First-principles data

tetragonal FLaO, Fᵢ by r2SCAN with HSE06 band edges (remark: further charges may be stable) => ZPL of the conduction-band-to-defect transition (initial charge state 0) 5.25 eV, Franck–Condon shift for electron capture at charge 0 1.70 eV, average phonon energy for electron capture in charge state 0 49 meV, lower limit of the Huang-Rhys parameter for electron capture at q = 0 34.9, classical CC-diagram barrier to nonradiative electron trapping by a defect of charge 0 1.84 eV, emission peak energy for radiative electron capture in charge state 0 3.54 eV
orthorhombic NiTe₂ (Cmcm, No. 63) by PET-OMat-S (machine-learned potential) (remark: doubtful: it includes the strain energy of another functional's geometry) => ΔHf -0.18 eV per atom; vs measured: NiTe2 (P-3m1): formation enthalpy = -21 kcal/mol (298 K)
tetragonal Ba₂HfS₂Se₂ (I4/mmm, No. 139) by r2SCAN+rVV10 and r2SCAN => electron Fröhlich coupling constant 1.51, polaron binding energy for electrons 44 meV, electron polaron mass 0.46 m₀, effective LO phonon energy ħω_LO 29 meV
cubic PrH₂(111) on top of orthorhombic AgCuS(100) by r2SCAN+rVV10 (remark: this method failed a lab check: work of separation) => work of interfacial separation 1.91 J/m^2
orthorhombic HfSi₂Ta₃ (Fmm2, No. 42) by r²SCAN => B0 206 GPa
orthorhombic Ag₃S₂Tl (Pbcn, No. 60) by r²SCAN => ΔHf -0.21 eV per atom; vs measured: Ag3S2Tl (phase not stated): formation enthalpy = -118 kJ/mol, or -0.2038 eV/atom (298 K, EMF)
cubic HNSr₂ (Fd3̄m, No. 227) by r²SCAN => E above hull 0.0 meV/atom, cohesive energy (E_coh) 3.44 eV per atom, volumetric mass density 4.02 g/cm³
tetragonal CS₂ (P4₂/mnm, No. 136) by HSE => computed band-gap energy 3.77 eV
hexagonal PdSb₂Ti₆ (P6̄2m, No. 189) by PET-OMAD-S (machine-learned potential) => elastic stiffness coefficient c44 71.17 GPa, Poisson's ratio (Voigt–Reuss–Hill average) 0.316, longitudinal sound speed in the polycrystalline material 5.370 km/s, polycrystalline transverse sound velocity 2.783 km/s, Debye temperature (elastic) 356.9 K
trigonal AgCrSe₂ (P3̄m1, No. 164) by r²SCAN => E above hull 15 meV/atom, cohesive energy (E_coh) 3.42 eV per atom, volumetric mass density 6.65 g/cm³
tetragonal CaCu₂Si₂ (I4/mmm, No. 139) by r²SCAN => a-axis resistivity at 300 K 9.7 μΩ-cm, ρc(300 K) 6.9 μΩ-cm
tetragonal BrHSTl₂ (P4mm, No. 99) by LDA => electron band mass 0.22 m₀
cubic Ca₆GeO₈ (Fm3̄m, No. 225) by r2SCAN shifted to the HSE06 gap => static refractive index n(0) 1.79, high-frequency dielectric constant ε∞ 3.22, refractive index at 589 nm 1.82, Abbe number Vd 40, optical absorption edge at 1 μm⁻¹ (direct transitions only) 4.40 eV, computed absorption onset energy minus bandgap 0.03 eV
tetragonal Cu₂InMg₂ (P4/mbm, No. 127) by r²SCAN => 3d orbital population per Cu atom (occupied states) 9.8, Cu 3d-band center vs. EF (occupied states) -3.36 eV, 5s orbital population per In atom (occupied states) 1.5, In 5s-band center vs. EF (occupied states) -5.79 eV, 5p orbital population per In atom (occupied states) 3.1, In 5p-band center vs. EF (occupied states) -3.03 eV
NaLiThF6 (P42nm) by r2SCAN shifted to the HSE06 gap => no(589 nm) 1.45, index of refraction for c-polarized light (589 nm) 1.47
rhombohedral AlCr₂S₆V (R3, No. 146) by r²SCAN => E above hull 49 meV/atom, cohesive energy (E_coh) 4.40 eV per atom, volumetric mass density 3.60 g/cm³